DFT results

[r2SCAN] CoGa3Mg (Pnma): resistivity–mean free path product along the worst axis = 21.0 ×10⁻¹⁶ Ω m²
[PBEsol] Ga4Al2As5Sb (P3m1): lowest optical phonon frequency at Γ (imaginary shown as negative) = 34.86 cm⁻¹
[r2SCAN] CaAl2SiO6 (C2/c): NN Si–O separation = 1.61 Å, NN Al–O separation = 1.74 Å, NN Ca–O separation = 2.30 Å
[r2SCAN+rVV10] TaVO5(010) (Pnma) on top of ZrSiO4(100) (I4_1/amd): work of separation W_sep = 1.34 J m⁻², shortest nearest-neighbour distance across the interface = 1.97 Å, interface dipole potential step ΔV = 0.02 eV
[r2SCAN] In3O2F5 (Pnma): shear modulus = 53.9 GPa, Young modulus = 141 GPa, Poisson's ratio = 0.31, D_calc = 6.70 g/cc, bulk modulus B = 121 GPa, elastic anisotropy index Aᵁ = 0.41
[rev-vdW-DF2] Mo3Se8Ta (P-6m2), (0001) in-plane biaxial strain of +1.6%, no out-of-plane cell relaxation: near-Fermi-level density of states (DOS, window half-width ≈ 0.4 eV) = 0.215 states/eV per atom, ΔE vs. the undeformed cell = 6.709 meV atom⁻¹, mean biaxial stress (tension positive) = 3.271 GPa
[r2SCAN] perovskite NdRhO3 (Pnma): percent a-axis strain at 1% volumetric strain = 0.21, percent change in lattice parameter b per 1% change in volume = 0.32, relative change in cell parameter c (%) for a relative volume change of 1% = 0.48
[LDA] BaIn3Li (I-4m2) (remark: doubtful: it includes the strain energy of another functional's geometry): formation enthalpy = -0.45 eV per atom
[r2SCAN] AuCu5Zn7 (Imm2): spectral width of the hyperbolic regime = 0.00 eV, ⟨ε2^inter⟩ (800–2500 nm) = 47
[r2SCAN] Si5Sr3Tm2 (Cmcm): D_calc = 4.58 g/cc, energy relative to competing phases = 209 meV atom⁻¹, DOS at the Fermi level = 0.24 per eV per atom
[r2SCAN+U] Fe2O9PtSr3 (P-3m1): magnitude of the Fe spin magnetic moment with spin-orbit coupling = 3.70 μB, magnitude of the Pt spin magnetic moment with spin-orbit coupling = 0.35 μB, magnitude of the O spin magnetic moment with spin-orbit coupling = 0.11 μB, net spin moment with SOC = 9.60 μB per formula unit
[RPBE] NSi3Ta5 (P6_3/mcm), (10-10) surface, slab: large: DFT-RPBE OH adsorption energy = -1.35 eV
[HSE06 with spin–orbit coupling] Ga0.625In0.375P/GaP0.8125As0.1875 heterostructure, coherently strained to (001)-oriented GaAs: conduction band offset Ec(second layer) − Ec(first layer) = -0.112 eV, valence band offset Ev(first layer) − Ev(second layer) = -0.206 eV, computed band gap of the first layer = 1.951 eV, computed band gap of the second layer = 1.633 eV
[PBEsol] Ni3Ta, (0001) thin film, thickness of about 13 Å, with substitution of the outermost Ni by Co: total magnetic moment per atom = 0.06 μB/atom
[MACE-MPA-0 (machine-learned potential)] CdHf2Mo (P4/mmm), cell parameters taken from Hf2MoIn: incompressibility = 129 GPa
[vdW-DF-cx] cubic perovskite CaCl3Cs: formation enthalpy = -2.49 eV per atom
[PBEsol] Cr3C (Pnma), (001) surface, 4.5 Å film: work function Φ = 4.66 eV
[r2SCAN] Cu10InSn (C2/m): cell volume per atom = 13.1 Å³/atom
[r2SCAN with HSE06 band edges] Mo2O9Zn3 (P2_1/m), substitutional nitrogen impurity at the oxygen site (N_{O}), reduced coordinates (0.34, 0.25, 0.74), position 2e: number of singly occupied orbitals in the +3 charge state = 0.00, number of singly occupied orbitals in the +2 charge state = 1, number of singly occupied orbitals in the +1 charge state = 0.00, number of singly occupied orbitals in the 0 charge state = 1, number of singly occupied orbitals in the -1 charge state = 0.00
[rev-vdW-DF2] InSiTe3 (P-31m), sheared by +4.5% between the [11-20] and [1-100] axes: median ħω of optical transitions = 2.661 eV, ΔE vs. the undeformed cell = 4.769 meV atom⁻¹, shear component of the stress tensor = 1.085 GPa
[Eliashberg theory (on r2SCAN's linear response, with PBEsol's spin-orbit correction)] AuPd2Ra2 (Cmcm): r2SCAN electronic specific heat coefficient γ, including any spin-orbit correction = 5.20 mJ/(mol K²), superconducting transition temperature from anisotropic Eliashberg theory in r2SCAN, including any correction for spin-orbit coupling = 0.0 K, EPC constant λ (r2SCAN, SOC-corrected where applicable) = 0.21, Tc (iso. Eliashberg, r2SCAN, incl. any SOC correction) = 0.0 K, electron–phonon coupling constant times mean square phonon energy = 16 meV², Allen-Dynes logarithmic average frequency ωln (r2SCAN, any SOC correction included) = 7.0 meV
[TPSS] Hf2Ti2In (Immm): near-Fermi-level density of states (DOS, window half-width ≈ 0.4 eV) = 1.128 states/eV per atom
[r2SCAN] Ir4Si5 (P2_1/m): ħω_p = 3.5 eV, root-mean-square Fermi velocity = 0.71 ×10⁶ m/s, logarithmic average phonon frequency ω_log = 15 meV, coupling-weighted RMS phonon energy = 23 meV, λ⟨ω²⟩ = 170 meV², phonon energy at which the cumulative electron-phonon coupling λ(ω) reaches half its total = 11 meV
[r2SCAN] Ni3Hf deposited on ZrO2 (remark: a learned potential made the glass): vacuum work function of the separated metal slab = 3.966 eV, unrelaxed work of adhesion = 2.935 J m⁻²